r2SCAN meta-GGA run on Cu4TiS4 [I-42m] finished: Cv (T = 50 K) = 55.8 J/(mol K), Cv (T = 100 K) = 121.5 J/(mol K), Cv (T = 200 K) = 181.8 J/(mol K), Cv (T = 298 K) = 202.5 J/(mol K), Cv (T = 600 K) = 218.7 J/(mol K), Cv (T = 1000 K) = 222.3 J/(mol K)
r2SCAN meta-GGA run on Ra6NpO8 [Fm-3m] finished: E_hull = 50 meV per atom, E_coh = 5.15 eV/atom, density of states at the Fermi level = 0.09 per eV per atom, unenhanced Sommerfeld coefficient γ = 3.3 mJ/(mol K²), crystal density = 8.05 g/cm3, formation enthalpy with spin-orbit coupling = -2.771 eV/atom
r2SCAN meta-GGA run on MgNi3As2 [C2/m] finished: E_hull = 90 meV per atom, E_coh = 3.87 eV/atom, density of states at the Fermi level = 0.57 per eV per atom, unenhanced Sommerfeld coefficient γ = 8.10 mJ/(mol K²), crystal density = 7.07 g/cm3
r²SCAN+U+rVV10 run on ZnCr2F12 [P-1] finished: vibrational entropy at 50 K = 33 J/(mol K), vibrational entropy at 100 K = 104 J/(mol K), vibrational entropy at 200 K = 238 J/(mol K), vibrational entropy at 298 K = 346 J/(mol K), vibrational entropy at 600 K = 576 J/(mol K), vibrational entropy at 1000 K = 759 J/(mol K)
PBEsol+DMFT run on YCo2BSi [I4mm] finished: Sommerfeld coefficient γ = 6.175 mJ/(mol K²)
DFT (PBEsol) run on IrSbTe [P2_13] finished: frequency of the lowest Γ-point optical mode (negative values denote imaginary frequencies) = 90.66 1/cm, directionally averaged linear coefficient of thermal expansion (CTE) at 300 K = 6.362 ppm/K, Grüneisen coefficient at a temperature of 300 K = 1.486, heat capacity Cp at 300 K = 71.85 J/(mol K), S at 298.15 K = 102.87 J/(mol K)
r2SCAN meta-GGA run on SrCaAgZn [F-43m] finished: E_hull = 79 meV per atom, E_coh = 2.25 eV/atom, density of states at the Fermi level = 0.80 per eV per atom, unenhanced Sommerfeld coefficient γ = 7.56 mJ/(mol K²), crystal density = 4.60 g/cm3
PBEsol+DMFT run on WNi8 [I4/mmm] finished: Sommerfeld coefficient γ = 36.243 mJ/(mol K²)
PBEsol+DMFT run on HfMn2P2 [I4/mmm] finished: Sommerfeld coefficient γ = 10.285 mJ/(mol K²)
r2SCAN meta-GGA run on Mg5InGa6 [Immm] finished: E_hull = 76 meV per atom, E_coh = 2.42 eV/atom, density of states at the Fermi level = 0.34 per eV per atom, unenhanced Sommerfeld coefficient γ = 9.7 mJ/(mol K²), crystal density = 4.77 g/cm3
r2SCAN meta-GGA run on ThFe2SiC [Cmcm] finished: E_hull = 0.0 meV per atom, E_coh = 5.94 eV/atom, density of states at the Fermi level = 0.14 per eV per atom, unenhanced Sommerfeld coefficient γ = 1.65 mJ/(mol K²), crystal density = 8.57 g/cm3, formation enthalpy with spin-orbit coupling = -0.430 eV/atom
PBEsol+DMFT run on MnB4 [Pnnm] finished: Sommerfeld coefficient γ = 8.915 mJ/(mol K²)
r2SCAN meta-GGA run on AgAlO2 [Pna2_1] finished: Cv (T = 50 K) = 21.2 J/(mol K), Cv (T = 100 K) = 37.6 J/(mol K), Cv (T = 200 K) = 60.8 J/(mol K), Cv (T = 298 K) = 74.4 J/(mol K), Cv (T = 600 K) = 91.2 J/(mol K), Cv (T = 1000 K) = 96.4 J/(mol K)
PBEsol+DMFT run on ZrTiCo2 [P42/mmc] finished: Sommerfeld coefficient γ = 21.076 mJ/(mol K²)
r2SCAN meta-GGA run on CoPdSn4 [P4/mmm] finished: E_hull = 29 meV per atom, E_coh = 3.79 eV/atom, density of states at the Fermi level = 0.39 per eV per atom, unenhanced Sommerfeld coefficient γ = 5.46 mJ/(mol K²), crystal density = 8.46 g/cm3
PBEsol+DMFT run on Ti2TaSn [P4_2/mmc], (001) biaxial strain, ε = +2% finished: Sommerfeld coefficient γ = 24.260 mJ/(mol K²)